r2SCAN+U predicts that Mg11Ni2Mn7Ge10O40 (R-3m) has an energy above competing phases of 10 meV/atom.